{"formula": "tetragonal La2YSnC", "sg": "P4/mmm", "xc": "r2SCAN meta-GGA", "unscreened free-electron (Drude) plasma energy [eV]": 3.03, "minimum unscreened plasma energy over polarizations [eV]": 2.98, "energy of the lowest plasmon mode [eV]": 12.90, "solar absorptance α_s (opaque) [%]": 55, "VLT (10 nm film) [%]": 32, "hyperbolic bandwidth [eV]": 0.00}
{"formula": "ScRh2Ga", "sg": "Fm-3m", "xc": "r2SCAN meta-GGA", "unscreened free-electron (Drude) plasma energy [eV]": 3.02, "energy of the lowest plasmon mode [eV]": 14.34, "LSPR quality factor −ε′/ε″ (λ = 633 nm)": 0.09, "solar absorptance α_s (opaque) [%]": 46, "VLT (10 nm film) [%]": 33, "absorptive part ε_2 of the interband dielectric function averaged from 800 to 2500 nm": 37}
{"formula": "rhombohedral PdPt3In4", "sg": "R3", "xc": "r2SCAN meta-GGA", "unscreened free-electron (Drude) plasma energy [eV]": 4.21, "minimum unscreened plasma energy over polarizations [eV]": 4.05, "energy of the lowest plasmon mode [eV]": 11.64, "LSPR quality factor −ε′/ε″ (λ = 633 nm)": 0.24, "solar absorptance α_s (opaque) [%]": 39, "VLT (10 nm film) [%]": 21}
{"formula": "monoclinic La3MgPt", "sg": "C2/m", "xc": "r2SCAN meta-GGA", "unscreened free-electron (Drude) plasma energy [eV]": 2.44, "minimum unscreened plasma energy over polarizations [eV]": 2.28, "energy of the lowest plasmon mode [eV]": 11.08, "LSPR quality factor −ε′/ε″ (λ = 633 nm)": 0.61, "solar absorptance α_s (opaque) [%]": 37, "VLT (10 nm film) [%]": 30}
{"formula": "Zr4AgZn", "sg": "P4/mmm", "xc": "r2SCAN meta-GGA", "unscreened free-electron (Drude) plasma energy [eV]": 3.31, "minimum unscreened plasma energy over polarizations [eV]": 2.89, "energy of the lowest plasmon mode [eV]": 13.66, "LSPR quality factor −ε′/ε″ (λ = 633 nm)": 0.05, "solar absorptance α_s (opaque) [%]": 41, "VLT (10 nm film) [%]": 19}
{"formula": "rhombohedral KTl3(CO3)4", "sg": "R32", "xc": "r2SCAN meta-GGA", "unscreened free-electron (Drude) plasma energy [eV]": 1.78, "minimum unscreened plasma energy over polarizations [eV]": 1.59, "energy of the lowest plasmon mode [eV]": 1.29, "above-plasmon transparency window width [eV]": 0.83, "solar absorptance α_s (opaque) [%]": 80, "VLT (10 nm film) [%]": 80}
{"formula": "orthorhombic PtAuGa", "sg": "Imm2", "xc": "r2SCAN meta-GGA", "unscreened free-electron (Drude) plasma energy [eV]": 4.98, "minimum unscreened plasma energy over polarizations [eV]": 4.20, "LSPR quality factor −ε′/ε″ (λ = 633 nm)": 0.31, "solar absorptance α_s (opaque) [%]": 36, "VLT (10 nm film) [%]": 24, "hyperbolic bandwidth [eV]": 0.00}
{"formula": "tetragonal NiRhPt", "sg": "I4mm", "xc": "r2SCAN meta-GGA", "unscreened free-electron (Drude) plasma energy [eV]": 6.87, "minimum unscreened plasma energy over polarizations [eV]": 5.78, "energy of the lowest plasmon mode [eV]": 23.47, "LSPR quality factor −ε′/ε″ (λ = 633 nm)": 0.68, "solar absorptance α_s (opaque) [%]": 24, "VLT (10 nm film) [%]": 15}